According to anisotropic Eliashberg theory in r2SCAN, monoclinic Nb6C5 has a superconducting temperature by anisotropic Eliashberg theory in r2SCAN of 3.7 K. In the lab, Nb6C5 (phase not stated) shows a superconducting temperature of 8.3 K (NbC0.83 with ordered carbon vacancies).